Al1 Co2 Fe1(100) surface (P4/mmm), terminated by half a plane of Co over FeAl
functional: r2SCAN
surface energy: 2.73 J/m2

Al2 Fe2 Mn6 Nb2 Ta1 Zr2(100) surface (I-4)
functional: r2SCAN
surface energy: 2.27 J/m2

Ir2Rh3 (P21/m), (010) surface, 7.6 Å film
functional: HISS+SOC
remark: doubtful: it includes the strain energy of another functional's geometry
surface energy: 3.14 J/m2

Ag2ZrTe3 (C2/m), (40-1) surface, ending in Te over half a plane of Ag and Te
functional: r2SCAN+rVV10
surface energy: 0.36 J/m2

PbSnS3 (Pnma), (100) surface, ending in Pb over S (out of SnS), S, Sn (out of SnS), S, Pb and S
functional: r2SCAN+rVV10
surface energy: 0.51 J/m2

N1 Sc6 Zr2(241) surface (C2/c)
functional: r2SCAN
surface energy: 1.33 J/m2

Ba2 F8 Ru1(110) surface (C2/m), terminated by F over Ba
functional: r2SCAN
surface energy: 0.46 J/m2

Ga1 Mn1 Si1(203) surface (Pnma), non-spin-polarized
functional: r2SCAN
surface energy: 1.93 J/m2

Bi1 Ga1 Te1(301) surface (Pnma)
functional: r2SCAN+rVV10
remark: perhaps lowered by a distortion
surface energy: 0.55 J/m2

Au4 La1(001) surface (I4/mmm), 9.7 Å thin film
functional: PET-OMat-S (machine-learned potential)
surface energy: 0.71 J/m2

In4 Ir1 Sr1(011) surface (Pmma)
functional: r2SCAN
surface energy: 0.87 J/m2

hexagonal ReB2(21-30) surface
functional: r2SCAN
surface energy: 3.77 J/m2